DFT results

Crystal; Symmetry; System; Theory; Remark; Result
trigonal Hf₂N₂S; P3̄m1; P_S; r²SCAN with HSE06 band edges; -; "transition level above valence band (0/-1) 0.01 eV; transition level below conduction band (0/-1) 1.75 eV"
rutile tin(IV) oxide; P4₂/mnm; (Zn_Sn + V_O) complex; r2SCAN meta-GGA; -; transition level above valence band (+1/0) -0.07 eV
monoclinic zinc pyroarsenate; C2/c; Mo_As, 8f (0.07, 0.48, 0.87); HSE06 hybrid DFT; further charges may be stable; "transition level above valence band (+1/-1) 3.42 eV; transition level below conduction band (+1/-1) 0.77 eV"
hexagonal cadmium(II) telluride; P6₄22; V_Te; r²SCAN+rVV10 with HSE06 band edges; further charges may be stable; "transition level above valence band (+2/0) 0.89 eV; transition level below conduction band (+2/0) 0.03 eV"
Ga2TeS2; Cc; Te vacancy; r²SCAN+rVV10 with HSE06 band edges; further charges may be stable; "transition level above valence band (+2/0) 0.76 eV; transition level below conduction band (+2/0) 1.77 eV; transition level above valence band (0/-2) 1.63 eV; transition level below conduction band (0/-2) 0.90 eV"
cubic Ag₃TaS₄; P4̄3m; Hᵢ; r²SCAN+rVV10 with HSE06 band edges; further charges may be stable; "transition level above valence band (+1/-1) 1.45 eV; transition level below conduction band (+1/-1) 1.33 eV"
Li3BO3; P21/c; Cl on O's site, site 4e at 0.14 0.17 0.72; r²SCAN with HSE06 band edges; -; "transition level above valence band (+1/-1) 4.73 eV; transition level below conduction band (+1/-1) 2.54 eV"
tetragonal bismuth oxytelluride; I4/mmm; V_Te; r²SCAN with HSE06 band edges; further charges may be stable; "transition level above valence band (+2/+1) 0.29 eV; transition level below conduction band (+2/+1) 0.00 eV; transition level above valence band (+1/0) 0.30 eV; transition level below conduction band (+1/0) 0.00 eV"
β-dimagnesium silicate; -; V_Mg, at (0, 0, 0), Wyckoff 4a; r²SCAN with HSE06 band edges; further charges may be stable; "transition level above valence band (-1/-2) 2.19 eV; transition level below conduction band (-1/-2) 4.44 eV"
orthorhombic Ba₂MgBi₂; Cmc2₁; V_Ba, at (0, 0.03, 0), Wyckoff 4a; HSE06 hybrid DFT; further charges may be stable; "transition level above valence band (+2/-2) 0.10 eV; transition level below conduction band (+2/-2) 0.86 eV"
cubic Zn₄Te₃Se; P4̄3m; V_Te; HSE06 hybrid DFT; -; "transition level above valence band (+2/0) 1.03 eV; transition level below conduction band (+2/0) 1.05 eV; transition level above valence band (0/-2) 1.67 eV; transition level below conduction band (0/-2) 0.42 eV"
rhombohedral Sr₇Hf(BO₃)₆; R3̄; Sr_Hf; HSE06 hybrid DFT; further charges may be stable; "transition level above valence band (-1/-2) 1.23 eV; transition level below conduction band (-1/-2) 4.90 eV"